| formula | symmetry | functional | result |
|---|---|---|---|
| Fe3NaO5 | Pnnm | r²SCAN+U | energy separation to the next valence band of the same spin 0.24 eV |
| Pr6CoBr10 | P-1 | r²SCAN+rVV10 | energy separation to the next valence band of the same spin 0.06 eV |
| CuMgO12P3Ti | R3c | DFT (r2SCAN) | energy separation to the next valence band of the same spin 0.04 eV |
| CrMo2O8Rb | P-3m1 | r²SCAN+U | energy separation to the next valence band of the same spin 0.05 eV |
| AsO5Pu | C2/c | DFT (r2SCAN) | energy separation to the next valence band of the same spin 0.13 eV |
| CsF6HgSr | Imma | DFT (r2SCAN) | energy separation to the next valence band of the same spin 0.04 eV |
| sanguite (potassium copper trichloride) | - | DFT (r2SCAN) | energy separation to the next valence band of the same spin 0.00 eV |
| CeMoF6 | P312 | r²SCAN+U | energy separation to the next valence band of the same spin 1.33 eV |
| FeSO3 (iron(II) sulfite) | Pnma | r²SCAN+U | energy separation to the next valence band of the same spin 0.00 eV |
| Ba3MnNpS6 | R-3c | r²SCAN+rVV10 | energy separation to the next valence band of the same spin 0.00 eV |
| inverse spinel copper(II) gallate | Imma | DFT (r2SCAN) | energy separation to the next valence band of the same spin 0.03 eV |
| MnO6Ra2W | Fm-3m | r²SCAN+U | energy separation to the next valence band of the same spin 0.00 eV |
| Cl6CsLiPa | P-31c | r²SCAN+rVV10 | energy separation to the next valence band of the same spin 0.00 eV |
| K3NaNp2Se6 | C2/m | r²SCAN+rVV10 | energy separation to the next valence band of the same spin 0.08 eV |
| Fe3MoO12Sr4 | Im-3m | r²SCAN+U | energy separation to the next valence band of the same spin 0.00 eV |
| Cl3FFeTl2 | Immm | r²SCAN+U+rVV10 | energy separation to the next valence band of the same spin 0.64 eV |
| BrCl2Ti | Amm2 | r²SCAN+U+rVV10 | energy separation to the next valence band of the same spin 1.19 eV |
| LiNp2RbSe4 | Cmcm | r²SCAN+rVV10 | energy separation to the next valence band of the same spin 0.10 eV |
| As2Mn2Ra | I4/mmm | r²SCAN+rVV10 | energy separation to the next valence band of the same spin 0.05 eV |
| Rb2S6Sc2U | C2/m | r²SCAN+rVV10 | energy separation to the next valence band of the same spin 0.00 eV |
| O12RuTl2W3 | C2/m | DFT (r2SCAN) | energy separation to the next valence band of the same spin 0.56 eV |
| Br4F2OsTl2 | C2/m | r²SCAN+rVV10 | energy separation to the next valence band of the same spin 0.40 eV |
| BaCuF5 | Imma | DFT (r2SCAN) | energy separation to the next valence band of the same spin 0.13 eV |
| CdF7K3 | Cm | DFT (r2SCAN) | energy separation to the next valence band of the same spin 0.36 eV |
| C2FeLi6NiO14P2 | Pm | r²SCAN+U | energy separation to the next valence band of the same spin 1.05 eV |
| Na3Cu2IrO6 | C2/m | DFT (r2SCAN) | energy separation to the next valence band of the same spin 0.06 eV |
| Ba3Cu2O5 | Immm | DFT (r2SCAN) | energy separation to the next valence band of the same spin 0.00 eV |
| Cl4K2NpO2 | C2/m | r²SCAN+rVV10 | energy separation to the next valence band of the same spin 0.65 eV; depth of the opposite-spin valence-band top below the VBM 0.61 eV |
| BiNp2Rb3Te6 | C2/m | r²SCAN+rVV10 | energy separation to the next valence band of the same spin 0.05 eV |
| CsMo2O2(PO4)(P2O7) | P2/c | r²SCAN+U | energy separation to the next valence band of the same spin 0.00 eV |
| NaVTcS3 | P-1 | DFT (r2SCAN) | energy separation to the next valence band of the same spin 0.01 eV |
| AgCs2I6Pu | C2/m | r²SCAN+rVV10 | energy separation to the next valence band of the same spin 0.04 eV; depth of the opposite-spin valence-band top below the VBM 0.45 eV |